Calculated properties

Cu₂GeSe₃ in No. 143 by r²SCAN → magnetic moment 0.00 μB/formula unit
MgMnO₃ in No. 63 by r2SCAN+U (remark: the magnetic order is undecided) → total magnetic moment 3.0 μB per formula unit